Computed values

1. Cd$_{2}$MgS$_{2}$Se (space group I$\bar{4}$m2, #119): PET-MAD-S 1.6 (machine-learned potential) volume of the unit cell (Z = 2) 305.9 Å³